| crystal | space group | method | remark | result |
|---|---|---|---|---|
| tetragonal BaRu2P2 | I4/mmm, No. 139 | r²SCAN | - | volume of the unit cell (Z = 2) 199.3 Å³; volume per atom 19.93 Å³ |
| cubic SiH4 | I-43m, No. 217 | r2SCAN+D3(BJ) | doubtful: two programs disagree under rVV10 | volume of the unit cell 132.2 Å³; number of atoms in the cell 10; volume per atom 13.22 Å³ |
| 2H-CrS2 | - | rev-vdW-DF2 | - | volume of the unit cell 97.01 Å³; number of atoms in the cell 6; volume per atom 16.17 Å³ |
| monoclinic Ca3Ga4Al2 | C2/m, No. 12 | r²SCAN | - | volume of the unit cell 398.0 Å³; number of formula units Z 2; volume per atom 22.11 Å³ |
| orthorhombic RhSbSe | Pbca, No. 61 | r²SCAN | - | volume of the unit cell 490.3 Å³; number of atoms in the cell 24 |
| rhombohedral MgV(BO3)2 | R-3, No. 148 | r2SCAN+U | - | volume of the unit cell (hexagonal axes) 267.9 Å³; number of formula units Z 3 |
| orthorhombic La4PtSn8 | Pmm2, No. 25 | r²SCAN | - | volume of the unit cell (13 atoms) 373.0 Å³ |
| tetragonal GaAl2As2Sb | I-4m2, No. 119 | r²SCAN | - | volume of the unit cell 299.8 Å³; number of atoms in the cell 12; volume per atom 24.98 Å³ |
| monoclinic Sr8CuIn2 | C2/m, No. 12 | r²SCAN | - | volume of the unit cell 879.6 Å³; number of formula units Z 2 |
| rutile-type IrO2 | - | SevenNet-0 (machine-learned potential) | - | volume of the unit cell 65.98 Å³; number of formula units Z 2 |
| tetragonal CrAl3 | I4/mmm, No. 139 | PBEsol | not the ground state | volume of the unit cell 229.1 Å³; number of atoms in the cell 16 |
| orthorhombic TiTaN2 | Pmmn, No. 59 | r²SCAN | - | volume of the unit cell (Z = 2) 80.47 Å³ |